Fm-3m NiSi2(111) on F-43m BP(111)A, fit 3; r2SCAN+rVV10 with HSE06 band edges (remark: this method failed a lab check: a barrier's change between two metals on one substrate); φ$_{Bn}$: 1.62 eV; φ$_{Bp}$: 0.330 eV
VZrS$_2$Se$_2$ (C2/m, no. 12); r2SCAN+D3(BJ); formation energy: -1.26 eV/atom
CsK3Na2Sb2 (P3m1); r2SCAN+rVV10; electron eff. mass (ab plane): 0.17 mₑ; m$_e$* along c: 0.21 mₑ
In$_3$BN$_3$P (P3m1, no. 156), biaxially strained by -2% in the (11-20) plane; r²SCAN; frequency of the lowest Γ-point optical mode (negative values denote imaginary frequencies): 55.34 cm⁻¹
KCuUS3 (Cmcm), (010) surface, ending in K over 2 S; r²SCAN; direction-averaged surface stress (tensile positive): -0.3 N/m
Mg5IrAg4 (P4/mmm); r²SCAN; resistivity × MFP, worst axis: 12.0 ×10⁻¹⁶ Ω m²
CdGaAsS (R3m), neutral As vacancy, As-rich; r²SCAN; formation energy before relaxation: 4.02 eV
Y$_5$Bi$_4$As (I4/mmm, no. 139); r2SCAN+rVV10; resistivity × MFP, worst axis: 99.0 ×10⁻¹⁶ Ω m²
HfRu$_4$Zn$_2$Ge (P4/mmm, no. 123); r²SCAN; size of the spin moment per ruthenium atom with spin-orbit interaction included: 0.27 μ_B; net spin moment μ$_S$ from a spin-orbit calculation: 1.07 μB per formula unit
ordered Sn$_{0.25}$Si$_{0.75}$O$_2$ (P2/m, no. 10); HSE06+BSE; refractive index n at 589 nm with electron-hole interaction: 1.844
SrBeGeO$_4$ (I-4, no. 82); HSE; calculated E$_g$^dir: 6.24 eV; calculated band gap including spin-orbit coupling: 6.19 eV
NiPt$_4$Ag (P4/mmm, no. 123); r²SCAN; 11 component of the elastic stiffness tensor in Voigt notation: 378 GPa; 12 component of the elastic stiffness tensor in Voigt notation: 127 GPa; 13 component of the elastic stiffness tensor in Voigt notation: 174 GPa; 33 component of the elastic stiffness tensor in Voigt notation: 272 GPa; 44 component of the elastic stiffness tensor in Voigt notation: 78.4 GPa; 66 component of the elastic stiffness tensor in Voigt notation: 55.0 GPa
Y$_3$FeIn$_2$Al$_3$ (P-62m, no. 189); r²SCAN; orbital-resolved DOS at E$_F$ for Y 4d (eV⁻¹ per Y atom): 0.37; orbital-resolved DOS at E$_F$ for Fe 3d (eV⁻¹ per Fe atom): 0.42; orbital-resolved DOS at E$_F$ for In 5s (eV⁻¹ per In atom): 0.008; orbital-resolved DOS at E$_F$ for In 5p (eV⁻¹ per In atom): 0.17; orbital-resolved DOS at E$_F$ for Al 3p (eV⁻¹ per Al atom): 0.13
MgPdCu$_2$ (P4/mmm, no. 123); r²SCAN; lightness (L*): 84; colour parameter a*: 3; CIELAB b* (+ yellow, − blue): 7; C* (CIELAB color): 8
Pm-3m ScPt3(110) on Fm-3m Co2FeAl(110), fit 3; r2SCAN+rVV10; W$_{sep}$: 4.45 J/m2; shortest interatomic distance across the interface: 2.42 Å; Φ(ScPt$_3$) − Φ(Co$_2$FeAl): -0.0419 eV
V$_2$MnFeRu$_4$ (I4/mmm, no. 139); r2SCAN+rVV10; total magnetic moment per atom: 0.99 μB/atom